tetragonal ordered MgZr0.5Ti0.5O3 [I4/m]; MACE-MPA-0 (machine-learned potential); unit cell volume: 236.2 Å³; number of atoms in the cell: 20; volume per atom: 11.81 Å³
Ga2AlP3 [Cc]; GFN1-xTB (tight binding); unit cell volume: 530.6 Å³; number of atoms in the cell: 24